DFT results

AuIn2Cu2Sb (R-3m); PBEsol; lowest optical phonon frequency at Γ (imaginary shown as negative): 62.98 cm^-1
CaSn₂ (P3̄m1, trigonal), +4.5% uniaxial strain along [11-20], other dimensions held; r2SCAN; lowest optical phonon frequency at Γ (imaginary shown as negative): 108.4 cm^-1
Mg₂La₂Pd (I4/mmm, tetragonal), on the lattice of Mg2Sc2Pd; HISS; lowest optical phonon frequency at Γ (imaginary shown as negative): 62.08 cm^-1
Hf4RhIn (P4/mmm), -2.4% biaxial strain in the (001) plane; PBEsol; lowest optical phonon frequency at Γ (imaginary shown as negative): 55.70 cm^-1
Ca2HfNbSb4 (P2/m); r2SCAN; lowest optical phonon frequency at Γ (imaginary shown as negative): 50.11 cm^-1
NiPt₅Fe₂ (I4/mmm, tetragonal), -1.2% biaxial strain in the (001) plane; r2SCAN; lowest optical phonon frequency at Γ (imaginary shown as negative): 62.08 cm^-1
Pb₄Cd₂Se₅Te (P3̄m1, trigonal); PET-MAD-S 1.6 (machine-learned potential); lowest optical phonon frequency at Γ (imaginary shown as negative): 24.35 cm^-1
Sc₂Ru₃Pt (R3̄m, rhombohedral); r2SCAN; lowest optical phonon frequency at Γ (imaginary shown as negative): 76.90 cm^-1
Ca₄AsP₁₁ (P1, triclinic), +1% biaxial strain in the (100) plane; PBEsol; lowest optical phonon frequency at Γ (imaginary shown as negative): 50.38 cm^-1
CrB-type NiB, +4.5% shear strain between [100] and [010]; HSE06; lowest optical phonon frequency at Γ (imaginary shown as negative): 201.8 cm^-1
Sc₂WMo (P4mm, tetragonal); PET-OMat-S (machine-learned potential); lowest optical phonon frequency at Γ (imaginary shown as negative): 116.2 cm^-1
Rb₂CuAuC₄ (Pmmm, orthorhombic), at 0.5 GPa; r2SCAN; lowest optical phonon frequency at Γ (imaginary shown as negative): 25.69 cm^-1
TiVSi (P4/nmm, tetragonal), +1% uniaxial strain along [100]; HSE06; lowest optical phonon frequency at Γ (imaginary shown as negative): 172.1 cm^-1
V₂MoCr (Fm3̄m, cubic), -0.75% uniaxial strain along [110]; HSE06; lowest optical phonon frequency at Γ (imaginary shown as negative): 241.7 cm^-1
Sc₂ZrIn (P4/mmm, tetragonal); AM05; lowest optical phonon frequency at Γ (imaginary shown as negative): 107.2 cm^-1
Rb₃AuI₂ (Immm, orthorhombic); LDA; lowest optical phonon frequency at Γ (imaginary shown as negative): 28.65 cm^-1